Crystal; Space group; System; Method; Remark; Result; experimental value
HfNbSi; Ima2; -; PET-OMat-S (machine-learned potential); -; lowest optical phonon at the zone centre (negative if imaginary) 114.1 cm⁻¹; -
ZrNi6Si4; P-6m2; -; DFT-PBEsol; -; "lowest optical phonon at the zone centre (negative if imaginary) 108.9 cm⁻¹; resistivity from phonons at 300 K (in the basal plane) 55.69 μΩ cm; resistivity from phonons at 300 K (along c) 30.15 μΩ cm; electron-phonon coupling constant λ 0.404; electrons' mean free path at 300 K 4.818 nm"; -
high-pressure clinoenstatite (magnesium metasilicate); C2/c; (001)-plane biaxial strain: -0.75%; DFT-HSE06; -; lowest optical phonon at the zone centre (negative if imaginary) 163.9 cm⁻¹; -
full-Heusler VRu2Si; -; pressure: 5 GPa; DFT-HSE06; not the ground state; lowest optical phonon at the zone centre (negative if imaginary) 251.1 cm⁻¹; -
Lu6N3S2O; C2/m; -; DFT-HSE06; -; lowest optical phonon at the zone centre (negative if imaginary) 86.87 cm⁻¹; -
Ta3Au2; I4/mmm; -; PET-OMAD-S (machine-learned potential); -; lowest optical phonon at the zone centre (negative if imaginary) 86.81 cm⁻¹; -
NaBaAgHfS4; I-4; -; DFT-r2SCAN; -; lowest optical phonon at the zone centre (negative if imaginary) 16.05 cm⁻¹; -
P2Te5; C2/m; lattice fixed to that of As2Te5; DFT (LDA); -; lowest optical phonon at the zone centre (negative if imaginary) 39.21 cm⁻¹; -
Ag2HgGeSeTe3; Cm; -; PET-MAD-S 1.6 (machine-learned potential); -; lowest optical phonon at the zone centre (negative if imaginary) 22.17 cm⁻¹; -
CaMgSe2; R-3m; -; SevenNet-l3i5 (machine-learned potential); -; lowest optical phonon at the zone centre (negative if imaginary) 97.67 cm⁻¹; -
Mg2Hg2Zn3S7; Cm; -; MACE-MPA-0 (machine-learned potential); -; lowest optical phonon at the zone centre (negative if imaginary) 25.43 cm⁻¹; -
AuTaO3; R-3c; lattice fixed to that of AgTaO3; DFT-HSE06; doubtful: two programs disagree under PBEsol; lowest optical phonon at the zone centre (negative if imaginary) -65.08 cm⁻¹; -
chalcopyrite copper indium sulfide; -; pressure: 3 GPa; DFT-PBEsol; -; "lowest optical phonon at the zone centre (negative if imaginary) 65.98 cm⁻¹; mean lattice thermal conductivity at 300 K 10.88 W/(m K); lattice thermal conductivity across the c axis at 300 K 10.60 W/(m K); lattice thermal conductivity along the c axis at 300 K 11.45 W/(m K); mean lattice thermal conductivity at 300 K with a single isotope of each element 10.96 W/(m K)"; CuInS2 (chalcopyrite, I-42d) at ambient pressure: thermal conductivity = 0.037 W/(cm K)
Ir2Al2Ge; P-3m1; -; DFT-HSE06; -; lowest optical phonon at the zone centre (negative if imaginary) 124.1 cm⁻¹; -
BiInSe2; R3m; -; DFT-r2SCAN; -; "lowest optical phonon at the zone centre (negative if imaginary) 46.48 cm⁻¹; mean lattice thermal conductivity at 300 K 1.031 W/(m K); lattice thermal conductivity across the c axis at 300 K 1.339 W/(m K); lattice thermal conductivity along the c axis at 300 K 0.415 W/(m K); mean lattice thermal conductivity at 300 K with a single isotope of each element 1.032 W/(m K)"; -
NaScH4; Cmcm; -; PET-MAD-S 1.6+D3(BJ) (machine-learned potential); doubtful: it relaxed to a cell whose proportions differ from the given one's by over 8%; lowest optical phonon at the zone centre (negative if imaginary) -318.8 cm⁻¹; -
CuSnBi; F-43m; pressure: 3 GPa; DFT (LDA); -; lowest optical phonon at the zone centre (negative if imaginary) 96.75 cm⁻¹; -
In2B3P3As2; R3m; -; PET-OMAD-S (machine-learned potential); -; lowest optical phonon at the zone centre (negative if imaginary) -26.15 cm⁻¹; -
rock-salt lead selenide; -; [001]–[110] shear strain: +1.8%; PET-OMat-S (machine-learned potential); -; lowest optical phonon at the zone centre (negative if imaginary) 17.25 cm⁻¹; -
LuTaS4; C2/c; +0.5% uniaxial strain parallel to [001]; DFT-HSE06; -; lowest optical phonon at the zone centre (negative if imaginary) 69.57 cm⁻¹; -
TaNbCuAl3; R3m; +1% uniaxial strain along [1-100]; DFT-PBEsol; -; lowest optical phonon at the zone centre (negative if imaginary) 117.4 cm⁻¹; -
CaC2-type barium peroxide; -; -2% uniaxial strain parallel to [100]; DFT-PBEsol; -; lowest optical phonon at the zone centre (negative if imaginary) 167.0 cm⁻¹; -
CaTi2Ir2; I4/mmm; -; HISS; -; lowest optical phonon at the zone centre (negative if imaginary) 113.1 cm⁻¹; -
potassium oxide (K2O); -; freestanding sheet; DFT-r2SCAN; -; lowest optical phonon at the zone centre (negative if imaginary) 132.4 cm⁻¹; -
wurtzite SiGe; P63mc; at 1 GPa; DFT-PBEsol; -; lowest optical phonon at the zone centre (negative if imaginary) 64.78 cm⁻¹; -
GdSnS; P4/nmm; -; DFT-r2SCAN; -; lowest optical phonon at the zone centre (negative if imaginary) -28.67 cm⁻¹; -
zinc telluride (ZnTe); R3m; -; DFT-PBEsol; -; lowest optical phonon at the zone centre (negative if imaginary) 37.38 cm⁻¹; -
cadmium aluminum selenide (CdAl2Se4); Cccm; -; DFT-PBEsol; -; lowest optical phonon at the zone centre (negative if imaginary) -53.96 cm⁻¹; -
half-Heusler HfRhSb; F-43m; -; DFT-PBEsol; -; "lowest optical phonon at the zone centre (negative if imaginary) 162.4 cm⁻¹; mean electronic relative permittivity 15.88; long-wavelength refractive index (mean over directions) 3.985; birefringence (extraordinary less ordinary index) 0.000"; -
Ta2HfSi2C5; P3m1; -; PET-MAD-S 1.6 (machine-learned potential); -; lowest optical phonon at the zone centre (negative if imaginary) 61.26 cm⁻¹; -
B3N2P; C222; -; DFT-r2SCAN; -; "lowest optical phonon at the zone centre (negative if imaginary) 367.9 cm⁻¹; mean lattice thermal conductivity at 300 K 78.09 W/(m K); mean lattice thermal conductivity at 300 K with a single isotope of each element 82.43 W/(m K)"; -
Na2SnGeI6; R3; -; HISS; doubtful: this method may have relaxed the cell to another structure than the given one; lowest optical phonon at the zone centre (negative if imaginary) 21.98 cm⁻¹; -